First-principles data

MoN2 (space group P63/mmc), (10-10) surface, top layer Mo, then 4 N by r2SCAN → vacuum work function 4.04 eV
Co4Al3Si (space group P4/mmm), (001) surface, top layer Al, then Co, Al and Co by r2SCAN → vacuum work function 3.71 eV
Ba4Sr2Ca3 (space group C2/m), (010) surface, 7.0 Å thick by HSE06 → vacuum work function 2.51 eV
Ti3W (space group Cmcm), (001) surface, 8.8 Å thick by WC → vacuum work function 3.74 eV
Ba2Bi3 (space group Immm), (101) surface, top layer Ba, then 2 Bi by r2SCAN+rVV10 → vacuum work function 2.60 eV
Zr3NiPt2ZnAl2 (space group Amm2), (131) surface, ending in NiAl over Zr by r2SCAN → vacuum work function 4.30 eV
LaCuGa3 (space group I4mm), (101) surface, top layer La, then Ga and Ga by r2SCAN → vacuum work function 2.31 eV
YPdGa2 (space group Cmcm), (010) surface, top layer Y, then 2 Ga by r2SCAN → vacuum work function 3.38 eV
Mn2CoGe (space group Imm2), (001) surface, ending in MnCo over MnGe by r2SCAN → vacuum work function 4.55 eV
BaSrZn3 (space group Cmcm), (170) surface, top layer Zn (out of SrZn), then Ba (out of BaZn), Zn, Zn (out of BaZn), Zn (out of SrZn), Sr (out of SrZn) and BaZn by r2SCAN+rVV10 → vacuum work function 2.83 eV
Fe13Ge3 (space group Pm-3m), (110) surface, top layer Fe7Ge, then Fe6Ge2 by r2SCAN → vacuum work function 4.69 eV
NiCu3 (space group Cmmm), (001) surface, ending in NiCu over 2 Cu by r2SCAN → vacuum work function 4.22 eV